Simulation summary

compound	space group	functional	result
Ag4 Sc3 Si4	Immm, #71	r2SCAN	energy above hull 73 meV/atom; cohesive energy 4.24 eV/atom; states at Fermi level 0.24 per eV per atom; unenhanced Sommerfeld coefficient 6.2 mJ/(mol K²); density 5.83 g/cm³
Sc8SnS4	I4/m	r2SCAN	energy above hull 105 meV/atom; cohesive energy 5.00 eV/atom; states at Fermi level 0.42 per eV per atom; unenhanced Sommerfeld coefficient 12.9 mJ/(mol K²); density 3.76 g/cm³; formation energy with spin-orbit coupling -1.357 eV/atom
Au4 Mg2 Zn1	C2/m, #12	r2SCAN	energy above hull 85 meV/atom; cohesive energy 3.02 eV/atom; states at Fermi level 0.33 per eV per atom; unenhanced Sommerfeld coefficient 5.39 mJ/(mol K²); density 11.59 g/cm³; formation energy with spin-orbit coupling -0.371 eV/atom
EuAgBi	P63/mmc	r2SCAN+rVV10	energy above hull 16 meV/atom; cohesive energy 3.39 eV/atom; states at Fermi level 0.16 per eV per atom; unenhanced Sommerfeld coefficient 1.14 mJ/(mol K²); density 9.35 g/cm³; formation energy with spin-orbit coupling -0.668 eV/atom
Ba5PdAu4	P4/mmm	r2SCAN	energy above hull 33 meV/atom; cohesive energy 3.52 eV/atom; states at Fermi level 0.74 per eV per atom; unenhanced Sommerfeld coefficient 17.5 mJ/(mol K²); density 8.46 g/cm³; formation energy with spin-orbit coupling -0.705 eV/atom
Rh3 Si5 Y2	C2/c, #15	r2SCAN	energy above hull 0.0 meV/atom; cohesive energy 5.82 eV/atom; states at Fermi level 0.38 per eV per atom; unenhanced Sommerfeld coefficient 9.0 mJ/(mol K²); density 6.40 g/cm³
C4 Ca3 Ru1	C2/m, #12	r2SCAN	energy above hull 65 meV/atom; cohesive energy 5.54 eV/atom; states at Fermi level 0.05 per eV per atom; unenhanced Sommerfeld coefficient 0.88 mJ/(mol K²); density 3.52 g/cm³
In3 La4 Sn1	I4/mmm, #139	r2SCAN	energy above hull 72 meV/atom; cohesive energy 3.94 eV/atom; states at Fermi level 0.45 per eV per atom; unenhanced Sommerfeld coefficient 8.40 mJ/(mol K²); density 6.83 g/cm³; formation energy with spin-orbit coupling -0.677 eV/atom
In1 Mg1 Zr1	P63/mmc, #194	r2SCAN	energy above hull 35 meV/atom; cohesive energy 3.55 eV/atom; states at Fermi level 0.39 per eV per atom; unenhanced Sommerfeld coefficient 2.73 mJ/(mol K²); density 5.90 g/cm³
Mn1 Zn2	I4/mmm, #139	r2SCAN	energy above hull 27 meV/atom; cohesive energy 2.13 eV/atom; states at Fermi level 0.36 per eV per atom; unenhanced Sommerfeld coefficient 2.55 mJ/(mol K²); density 7.23 g/cm³
Cr1 Ta2 W1	Fm-3m, #225	r2SCAN	energy above hull 89 meV/atom; cohesive energy 6.81 eV/atom; states at Fermi level 0.88 per eV per atom; unenhanced Sommerfeld coefficient 8.32 mJ/(mol K²); density 15.49 g/cm³; formation energy with spin-orbit coupling 0.029 eV/atom
Ag2 Li3 Np1 S6	C2/m, #12	r2SCAN	energy above hull 84 meV/atom; cohesive energy 3.71 eV/atom; states at Fermi level 0.24 per eV per atom; unenhanced Sommerfeld coefficient 6.8 mJ/(mol K²); density 4.96 g/cm³; formation energy with spin-orbit coupling -1.012 eV/atom
Cu4 La1 Y5	P4/mmm, #123	r2SCAN	energy above hull 31 meV/atom; cohesive energy 4.17 eV/atom; states at Fermi level 0.74 per eV per atom; unenhanced Sommerfeld coefficient 17.5 mJ/(mol K²); density 5.86 g/cm³
LuCuSi	P63/mmc	r2SCAN	energy above hull 0.0 meV/atom; cohesive energy 4.98 eV/atom; states at Fermi level 0.34 per eV per atom; unenhanced Sommerfeld coefficient 2.40 mJ/(mol K²); density 8.50 g/cm³
Fe5 Ir1 Ti6	Immm, #71	r2SCAN	energy above hull 3 meV/atom; cohesive energy 5.25 eV/atom; states at Fermi level 0.45 per eV per atom; unenhanced Sommerfeld coefficient 12.8 mJ/(mol K²); density 7.81 g/cm³; formation energy with spin-orbit coupling -0.373 eV/atom
ordered Hf0.375Zr0.5Ti0.125N	R-3m, #166	r2SCAN	energy above hull 56 meV/atom; cohesive energy 7.21 eV/atom; states at Fermi level 0.34 per eV per atom; unenhanced Sommerfeld coefficient 1.62 mJ/(mol K²); density 9.49 g/cm³; formation energy with spin-orbit coupling -1.906 eV/atom